TiCo4Ga in F-43m | PBEsol+DMFT | calculated band gap 0.0 eV
Al$_{3}$Cu$_{2}$ in #164 | DFT-r2SCAN (remark: without LO-TO splitting) | maximum zone-center phonon frequency (no LO-TO splitting) 360 cm⁻¹
orthorhombic Ga$_{2}$Se$_{3}$ in #44 | r²SCAN+rVV10 | single-crystal elastic constant C44 30.1 GPa | single-crystal elastic constant C55 29.5 GPa | single-crystal elastic constant C66 11.1 GPa
MnRhV$_{6}$ in #38 | DFT-r2SCAN (remark: metallic, and in good metals electrons carry most of the heat) | bulk modulus divided by modulus of rigidity 1.98 | longitudinal sound velocity v$_{L}$ 5.93 km/s | shear wave velocity 3.26 km/s | average sound velocity 3.63 km/s | θ$_{Debye}$ 461 K | minimum lattice thermal conductivity 1.3 W/(m·K)
GeSi$_{2}$Sn$_{3}$ in #44, (001) biaxial strain, ε = -1.5% | DFT (LDA) (remark: doubtful: the gap is so narrow that the bands may be crossed or inverted) | calculated band gap 0.1 eV
BiO$_{8}$OsSc$_{2}$ in #65 | r²SCAN shifted to the HSE06 gap | n$_{a}$(589 nm) 3.31 | b-axis refractive index at 589 nm 2.81 | n$_{c}$(589 nm) 3.15
CoRuSc$_{4}$ in #97, P = 6 GPa | DFT-HSE06 | calculated band gap 0.0 eV
B$_{35}$Ni$_{50}$Ta$_{15}$ glass | DFT-r2SCAN (remark: a learned potential made the glass) | volumetric mass density 10.1 g/cm^3